{"formula": "BaSiN2", "sg": "Cmce, orthorhombic", "case": "substitutional Ce on the Ba site, growth conditions most conducive to defect formation", "xc": "r²SCAN with HSE06 band edges", "formation energy with Fermi level in mid gap [eV]": 0.56}